Calculations on α-tellurium dioxide (P4₁2₁2, no. 92) with HSE06 yield a total magnetic moment of 0.00 μB/formula unit.
With PBE, we obtain for copper cobalt tin sulfide (Fmm2, no. 42) a total magnetic moment of 0.00 μB/formula unit.